Calculated properties

[PET-OMat-S (machine-learned potential)] Nb3Ir3Ge2Si (#189): unit cell volume (9 atoms) = 140.5 Å³
[r²SCAN] Ba3Zn2O5 (P21/c): unit cell volume (Z = 8) = 1386 Å³, volume per atom = 17.32 Å³
[r²SCAN] ordered Zn0.2Hg0.8S0.4Se0.6 (#44): unit cell volume (20 atoms) = 535.6 Å³, volume per atom = 26.78 Å³
[r²SCAN] SrYSnSb3 (R-3m): unit cell volume (hexagonal axes) = 2337 Å³, number of formula units Z = 12, volume per atom = 32.46 Å³
[PBEsol] Au3In (P4/mmm): unit cell volume = 73.44 Å³, number of atoms in the cell = 4
[r2SCAN+U] Ni4MnGe3O12 (#148): unit cell volume (hexagonal axes) = 1152 Å³, number of formula units Z = 6, volume per atom = 9.600 Å³
[PBEsol] YZr2N3 (#139): unit cell volume (Z = 2) = 150.1 Å³
[PBEsol] cesium monoantimonide (#14): unit cell volume = 729.3 Å³, number of atoms in the cell = 16
[r²SCAN] ErMn2B6 (#71): unit cell volume = 162.0 Å³, number of formula units Z = 2
[PBEsol] TiWMn4 (#164): unit cell volume (Z = 2) = 145.0 Å³
[PET-OMat-S (machine-learned potential)] CsMnFeO6 (#162) (remark: not the ground state): unit cell volume = 294.0 Å³, number of atoms in the cell = 18
[SCAN+rVV10] Pd4Se (#114): unit cell volume = 153.9 Å³, number of formula units Z = 2
[r²SCAN] ordered Na0.5K0.5Cl (#123): unit cell volume (4 atoms) = 108.4 Å³, volume per atom = 27.11 Å³
[PBEsol] MnNiF4 (#65): unit cell volume (12 atoms) = 142.7 Å³
[HSE06] Zn2SnGeN4 (#82): unit cell volume = 198.0 Å³, number of formula units Z = 2, volume per atom = 12.38 Å³
[PBEsol] PtSbTe (P213): unit cell volume = 280.1 Å³, number of atoms in the cell = 12